* TiNi2Pt (#63): DFT (r2SCAN) net magnetic moment 0.00 μB/formula unit